r2SCAN+rVV10 gives CsEuS2 [R-3m] a Eu 5d partial density of states at the Fermi level per eV per Eu atom of 0.032, a Eu 4f partial density of states at the Fermi level per eV per Eu atom of 1.73 and a S 3p partial density of states at the Fermi level per eV per S atom of 0.40.
r2SCAN gives Sc4CSe3 [I4/mmm] a Sc 3d partial density of states at the Fermi level per eV per Sc atom of 0.83, a C 2p partial density of states at the Fermi level per eV per C atom of 0.069 and a Se 4p partial density of states at the Fermi level per eV per Se atom of 0.044.
r2SCAN+rVV10 gives Sr2RhSb2 [C2/m] a Sr 4d partial density of states at the Fermi level per eV per Sr atom of 0.39, a Rh 4d partial density of states at the Fermi level per eV per Rh atom of 0.91, a Sb 5s partial density of states at the Fermi level per eV per Sb atom of 0.028 and a Sb 5p partial density of states at the Fermi level per eV per Sb atom of 0.56.
r2SCAN predicts that Nb2Fe3Zn [P63/mmc] has a Nb 4d partial density of states at the Fermi level per eV per Nb atom of 1.08, a Fe 3d partial density of states at the Fermi level per eV per Fe atom of 0.65 and a Zn 3d partial density of states at the Fermi level per eV per Zn atom of 0.029.
r2SCAN predicts that MgPt3In2 [P2/m] has a Pt 5d partial density of states at the Fermi level per eV per Pt atom of 0.20, an In 5s partial density of states at the Fermi level per eV per In atom of 0.063 and an In 5p partial density of states at the Fermi level per eV per In atom of 0.27.
r2SCAN+rVV10 predicts that SrNiBi2 [C2/m] has a Sr 4d partial density of states at the Fermi level per eV per Sr atom of 0.39, a Ni 3d partial density of states at the Fermi level per eV per Ni atom of 0.80, a Bi 6s partial density of states at the Fermi level per eV per Bi atom of 0.021 and a Bi 6p partial density of states at the Fermi level per eV per Bi atom of 0.51.
r2SCAN gives SrSn [Pnma] a Sr 4d partial density of states at the Fermi level per eV per Sr atom of 0.35, a Sn 5s partial density of states at the Fermi level per eV per Sn atom of 0.023 and a Sn 5p partial density of states at the Fermi level per eV per Sn atom of 0.20.
r2SCAN gives ScPtP [P-62m] a Sc 3d partial density of states at the Fermi level per eV per Sc atom of 0.21, a Pt 5d partial density of states at the Fermi level per eV per Pt atom of 0.074 and a P 3p partial density of states at the Fermi level per eV per P atom of 0.067.
r2SCAN predicts that Sc2Cr4Ge3C3 [C2/c] has a Sc 3d partial density of states at the Fermi level per eV per Sc atom of 0.28, a Cr 3d partial density of states at the Fermi level per eV per Cr atom of 0.44, a Ge 4s partial density of states at the Fermi level per eV per Ge atom of 0.021, a Ge 4p partial density of states at the Fermi level per eV per Ge atom of 0.24 and a C 2p partial density of states at the Fermi level per eV per C atom of 0.058.
r2SCAN gives ScMgAuGa [F-43m] a Sc 3d partial density of states at the Fermi level per eV per Sc atom of 0.48, an Au 5d partial density of states at the Fermi level per eV per Au atom of 0.075, a Ga 4s partial density of states at the Fermi level per eV per Ga atom of 0.032 and a Ga 4p partial density of states at the Fermi level per eV per Ga atom of 0.33.
r2SCAN predicts that Ni4GaSi [Pmc21] has a Ni 3d partial density of states at the Fermi level per eV per Ni atom of 0.38, a Ga 4s partial density of states at the Fermi level per eV per Ga atom of 0.020, a Ga 4p partial density of states at the Fermi level per eV per Ga atom of 0.18 and a Si 3p partial density of states at the Fermi level per eV per Si atom of 0.19.
r2SCAN predicts that Sc7Sn3 [Immm] has a Sc 3d partial density of states at the Fermi level per eV per Sc atom of 0.82, a Sn 5s partial density of states at the Fermi level per eV per Sn atom of 0.005 and a Sn 5p partial density of states at the Fermi level per eV per Sn atom of 0.11.
r2SCAN gives Y3Fe2Ir4 [P-1] an Y 4d partial density of states at the Fermi level per eV per Y atom of 0.37, a Fe 3d partial density of states at the Fermi level per eV per Fe atom of 0.58 and an Ir 5d partial density of states at the Fermi level per eV per Ir atom of 0.49.
r2SCAN predicts that Y3Ni4Ge4 [Immm] has an Y 4d partial density of states at the Fermi level per eV per Y atom of 0.49, a Ni 3d partial density of states at the Fermi level per eV per Ni atom of 0.64, a Ge 4s partial density of states at the Fermi level per eV per Ge atom of 0.016 and a Ge 4p partial density of states at the Fermi level per eV per Ge atom of 0.37.
r2SCAN gives Ca2Rh4InSn3 [P-4m2] a Ca 3d partial density of states at the Fermi level per eV per Ca atom of 0.30, a Rh 4d partial density of states at the Fermi level per eV per Rh atom of 0.46, an In 5s partial density of states at the Fermi level per eV per In atom of 0.064, an In 5p partial density of states at the Fermi level per eV per In atom of 0.44, a Sn 5s partial density of states at the Fermi level per eV per Sn atom of 0.050 and a Sn 5p partial density of states at the Fermi level per eV per Sn atom of 0.40.
r2SCAN+rVV10 predicts that Rb2Pa2PuTe6 [C2/m] has a Pa 6d partial density of states at the Fermi level per eV per Pa atom of 0.26, a Pa 5f partial density of states at the Fermi level per eV per Pa atom of 1.23, a Pu 6d partial density of states at the Fermi level per eV per Pu atom of 0.14, a Pu 5f partial density of states at the Fermi level per eV per Pu atom of 2.34, a Te 5s partial density of states at the Fermi level per eV per Te atom of 0.002 and a Te 5p partial density of states at the Fermi level per eV per Te atom of 0.020.